Computed values

Calculations on Y2SnSi in P21/m with r2SCAN yield a free-carrier plasma frequency of 3.47 eV, a root-mean-square Fermi velocity of 4.95 ×10⁵ m/s, a product of resistivity and mean free path of 20.9 ×10⁻¹⁶ Ω m², a smallest intraband plasma frequency of 1.62 eV, a max. plasma freq. of 5.20 eV and a product of resistivity and electron mean free path along the most favourable axis of 9.22 ×10⁻¹⁶ Ω m². Calculations on the ZnTe/Mg0.4375Cd0.5625Se interface (substrate: GaSb(001)) with HSE06 + SOC yield a conduction-band offset (Mg0.4375Cd0.5625Se minus ZnTe) of -0.909 eV, a valence-band offset (ZnTe minus Mg0.4375Cd0.5625Se) of 1.116 eV, a calculated energy gap of ZnTe of 1.959 eV and a calculated energy gap of Mg0.4375Cd0.5625Se of 2.166 eV. With r2SCAN+SOC, we obtain for MgPd2Ag3 intermetallic in P6/mmm a N(E) within ~0.2 eV of E_F of 0.284 states/eV per atom. With r2SCAN+rVV10, we obtain for C11H7BF9N3 in P21 a formation enthalpy of -0.8 eV atom⁻¹.